DFT results

| crystal | symmetry | method | remark | result |
|---|---|---|---|---|
| NOPTh$_2$ | P3m1, #156 | DFT-HSE06 | - | calculated E$_g$ (direct) 2.18 eV; calculated SOC-corrected band gap 1.89 eV; calculated direct band gap with SOC 2.12 eV |
| Be$_2$CuF$_8$Sr | C2/m, #12 | DFT-HSE06 | - | calculated E$_g$ (direct) 4.82 eV |
| Sm₃SbO₇ | Cmcm | DFT-PBEsol | 4f levels left out | calculated E$_g$ (direct) 3.11 eV |
| Bi$_2$PuSe$_6$Tl$_3$ | C2/m, #12 | DFT-HSE06 | - | calculated E$_g$ (direct) 1.64 eV |